We ran HSE06 on Mn migration by the interstitial mechanism in Ga2O3 [C2/m] (β-phase, charge +2, unpaired electrons: 5) and found that its migration barrier (along [0 1 0]) is 0.72 eV.

We ran r2SCAN on La_i migration in ordered zincblende In0.5Ga0.5As (q = +3) and found that its migration barrier (within the (0 0 1) plane) is 0.78 eV and its upper bound on the migration barrier (in all three dimensions) is 1.15 eV.

We ran r²SCAN on a learned potential's paths on migration of the oxygen vacancy in calcium gallium oxide (Ca3Ga2O6) [I4/mmm, tetragonal] (ion charge: -2, path: the easiest) and found that its migration barrier is 0.48 eV.

We ran r²SCAN on a learned potential's paths on Ca_i migration in Ca16N34Si17 [F-43m, cubic] (path: the easiest) and found that its migration barrier is 1.30 eV.

When F_i migration in tetragonal tin monoxide (q = -1) is calculated with HSE06, the migration barrier (within the (0 0 1) plane) is 0.12 eV.

We ran r²SCAN+rVV10 on a learned potential's paths on migration of the oxygen vacancy in lead titanium oxide (Pb2Ti3O8) [C2/m, monoclinic] (ion charge: -2, path: the easiest) and found that its migration barrier is 0.79 eV.

When Na migration by the interstitial mechanism in Cu2O [Pn-3m] (cuprite, charge +1) is calculated with r2SCAN, the migration barrier (in all three dimensions) is 0.13 eV.

We ran HSE06 on Br migration by the interstitial mechanism in AlN [P63mc] (wurtzite, charge -1) (remark: r2SCAN's barrier changed by +0.30 eV from the smaller supercell to the larger, so it may not be converged in the cell's size) and found that its migration barrier (within the (0 0 1) plane) is 1.22 eV.

When the sulfur–vacancy pair moving on the arsenic sublattice in zincblende boron arsenide (q = 0) is calculated with RPA+ on r²SCAN's orbitals (remark: In r2SCAN the search met a form with two or more host atoms on other elements' sites, 4.0 eV under the path's top; The program warned of excitonic_instability at the lowest form or on the highest hop, so an electronic state may not be the lowest; At the highest saddle the closed shell isn't the lowest electronic state; r2SCAN's gap at that k-point is only 0.37 eV in one structure, and the RPA is unsure at small gaps; r2SCAN's own value at that k-point differs by 0.62 eV from that with the cell's usual sampling, so the defect's levels disperse or its state differs; this method missed its lab check), the migration barrier (in all three dimensions) is 6.02 eV.

We ran r2SCAN on N_i migration in monoclinic zirconia (q = +3) and found that its migration barrier (within the (1 0 0) plane) is 1.85 eV and its upper bound on the migration barrier (in all three dimensions) is 2.27 eV.

We ran CCSD(T) embedded in RPA+ on Ba migration by the vacancy mechanism in BaO (rock-salt, charge -2) (remark: not checked against measurements) and found that its migration barrier (one hop, over the shortest distance, 3.92 Å) is 1.44 eV.

When migration of the bismuth vacancy in bismuth oxide [P-421c, tetragonal] (ion charge: 3, path: the easiest) is calculated with r²SCAN on a learned potential's paths, the migration barrier is 0.92 eV.